| Compound | Space group | Method | Remark | Result |
|---|---|---|---|---|
| GaRbGeS4 | P21, No. 4 | r2SCAN+rVV10 | - | volume of the unit cell (Z = 4) 753.2 Å³; volume per atom 26.90 Å³ |
| LuCuO3 | Pnma | r2SCAN+U | - | volume of the unit cell 217.2 Å³; number of formula units Z 4 |
| Zn2Ag3Mg3 | Immm, No. 71 | r2SCAN | - | volume of the unit cell (16 atoms) 273.7 Å³ |
| SnTaHf | P4/nmm, No. 129 | r2SCAN | - | volume of the unit cell 124.3 Å³; number of formula units Z 2 |
| V2CrTe4 | Cm, No. 8 | r2SCAN+rVV10 | - | volume of the unit cell 340.8 Å³; number of formula units Z 2; volume per atom 24.34 Å³ |
| VCr2C2 | Cmc21 | r2SCAN | - | volume of the unit cell 184.8 Å³; number of formula units Z 4; volume per atom 9.240 Å³ |
| ZnNiPtSc | I-4m2, No. 119 | MACE-MPA-0 (machine-learned potential) | - | volume of the unit cell 120.4 Å³; number of formula units Z 2 |
| antifluorite Mg2Ge | - | SCAN | - | volume of the unit cell 255.1 Å³; number of formula units Z 4 |
| RhAl3S6 | R3, No. 146 | rev-vdW-DF2 | - | volume of the unit cell (hexagonal axes) 513.3 Å³; number of atoms in the cell 30; volume per atom 17.11 Å³ |
| TiFeAs | P-62m | r2SCAN | - | volume of the unit cell (9 atoms) 119.6 Å³; volume per atom 13.29 Å³ |
| WO3 | Pnma, No. 62 | PBE | - | volume of the unit cell (Z = 4) 227.5 Å³; volume per atom 14.22 Å³ |
| Sn3Pu | Pm-3m, No. 221 | MACE-MPA-0 (machine-learned potential) | not the ground state | volume of the unit cell (Z = 1) 102.2 Å³ |
| Fe4TeSO12 | Cmmm, No. 65 | PET-OMat-S (machine-learned potential) | - | volume of the unit cell 375.9 Å³; number of atoms in the cell 36; volume per atom 10.44 Å³ |
| Sc4PS3 | Pm-3m, No. 221 | PBEsol | - | volume of the unit cell 138.2 Å³; number of formula units Z 1; volume per atom 17.27 Å³ |
| Al2BaO4 | C2, No. 5 | HSE06 | - | volume of the unit cell (Z = 4) 417.3 Å³; volume per atom 14.91 Å³ |
| β-AuSe | - | rev-vdW-DF2 | - | volume of the unit cell (8 atoms) 186.5 Å³ |
| In2ZnSe4 | P-42m, No. 111 | optB88-vdW+U | - | volume of the unit cell 193.3 Å³; number of atoms in the cell 7; volume per atom 27.61 Å³ |
| In3Sc2La | P4/mmm, No. 123 | r2SCAN+SOC | - | volume of the unit cell 150.0 Å³; number of atoms in the cell 6 |
| Ga2BN3 | Imm2, No. 44 | LDA | - | volume of the unit cell 112.0 Å³; number of formula units Z 2 |
| SrHBr | P4/nmm | HSE06+D3 | - | volume of the unit cell (Z = 2) 123.4 Å³; volume per atom 20.57 Å³ |
| HfMgGd2O6 | P21/c, No. 14 | r2SCAN | - | volume of the unit cell (20 atoms) 247.0 Å³ |
| NiMgKAtO6 | P312, No. 149 | r2SCAN+U | - | volume of the unit cell (Z = 1) 159.3 Å³ |
| Cs2Cd2InAlTe6 | C2 | HSE06 | - | volume of the unit cell (96 atoms) 3882 Å³; volume per atom 40.44 Å³ |
| Sc8Si2N2Se3S | C2/m, No. 12 | r2SCAN | - | volume of the unit cell 571.4 Å³; number of formula units Z 2; volume per atom 17.86 Å³ |
| ZnCdCa2O4 | P4/mmm, No. 123 | PBEsol | - | volume of the unit cell 99.87 Å³; number of atoms in the cell 8 |
| CoOHCl | P63mc, No. 186 | r2SCAN+U+rVV10 | - | volume of the unit cell 98.80 Å³; number of atoms in the cell 8; volume per atom 12.35 Å³ |
| NiZnInSn | P3m1 | PBE | - | volume of the unit cell (Z = 1) 78.80 Å³; volume per atom 19.70 Å³ |
| Ca2OsNaO6 | Fm-3m, No. 225 | rVV10 | - | volume of the unit cell 512.1 Å³; number of atoms in the cell 40 |
| Ba4N2BrI | R-3m | SCAN | - | volume of the unit cell (hexagonal axes, 24 atoms) 730.7 Å³ |
| Al4PN3 | Pm-3m, No. 221 | LAK | - | volume of the unit cell 82.92 Å³; number of formula units Z 1 |
| Li2CaMg3Au6 | Cmmm | HSE03 | - | volume of the unit cell (24 atoms) 442.0 Å³ |
| Co2Cu7Sn3 | Imm2 | MACE-MPA-0 (machine-learned potential) | - | volume of the unit cell (Z = 2) 334.3 Å³ |